DFT-r2SCAN predicts that Ag2ZnAl in No. 123 has an interband ε2 (0.5 eV) of 14, an interband ε2 (0.75 eV) of 20, an interband ε2 (1 eV) of 5.5, an interband ε2 (1.25 eV) of 8.8, an interband ε2 (1.5 eV) of 23 and an interband ε2 (2 eV) of 25.